DFT results

Cs2SrCdBiAs (space group Pmc21) by r2SCAN with spin-orbit coupling => VB-edge spin splitting Δv from r2SCAN 121 meV, VBM k-linear spin-splitting strength (r2SCAN+SOC) 2.60 eV Å, proportion of Rashba-type spin texture at the VB edge calculated with r²SCAN 51 %, fraction of the valence-band-edge spin texture along a single axis (r2SCAN) 100 %, overall proportion of VBM spin polarization along one axis from r2SCAN 100 %